[optB88-vdW] C4H4I2ZnN2 (space group Imma), pressure: 6 GPa: effective mass of electrons = 0.88 mₑ
[PBEsol] MgAg2SiS4 (space group P-42m) (remark: doubtful: two programs disagree under PBEsol): effective mass of electrons = 0.35 mₑ
[r2SCAN+D3(BJ)] W2S3Se (space group Cm), +2.4% biaxial strain parallel to (100), zero out-of-plane strain (remark: doubtful): effective mass of electrons = 0.43 mₑ
[r2SCAN+rVV10] Cs2RaI4 (space group C2/m): effective mass of electrons = 0.60 mₑ
[r2SCAN] ScInO3 (space group Pnma): effective mass of electrons = 0.45 mₑ
[r2SCAN+rVV10] SmPaSe4 (space group C2/m): effective mass of electrons = 5.10 mₑ
[r2SCAN+U] NpMo2O6 (space group P42/mnm): effective mass of electrons = 10.00 mₑ
[r2SCAN+U+rVV10] RbCdMnBr5 (space group C2/c): effective mass of electrons = 0.51 mₑ
[r2SCAN] Na2YCuI5Br (space group P1) (remark: doubtful): effective mass of electrons = 1.47 mₑ
[r2SCAN] KSrBiHfO6 (space group F-43m): effective mass of electrons = 0.38 mₑ
[r2SCAN] K3PdHS2O6Cl2 (space group Cmc21): effective mass of electrons = 1.70 mₑ
[LDA] C10H5ClF2N2OS (space group P-1) (remark: doubtful): effective mass of electrons = 4.04 mₑ